Formula; Symmetry; Functional; Remark; Result
monoclinic Sc6GeS4; C2/m, monoclinic; r2SCAN meta-GGA; -; net magnetisation 0.00 μB per formula unit
rhombohedral KYPt4; R-3m, rhombohedral; r2SCAN meta-GGA; -; net moment 0.00 μB/formula unit
1T-CrTe2; P-3m1; r2SCAN+rVV10; the magnetic order is undecided; total spin moment 2.56 μB/formula unit
MnTa4S8; P63/mmc; r2SCAN meta-GGA; -; total magnetic moment per formula unit 3.96 μB